According to rVV10, HfOI2 in Cm has a max. Γ phonon freq. (computed cell) of 439.1 cm⁻¹.
According to PBEsol, RbLi2H3 (rubidium lithium hydride) in I4/mmm has a max. Γ phonon freq. (computed cell) of 996.9 cm⁻¹.
At the SevenNet-0+D3(BJ) (machine-learned potential) level, AlInO2Cl2 in Pmm2 shows a max. Γ phonon freq. (computed cell) of 666.1 cm⁻¹.
According to HSE06+D3, SrCaBr4 (strontium calcium bromide) in P2/m has a max. Γ phonon freq. (computed cell) of 214.3 cm⁻¹.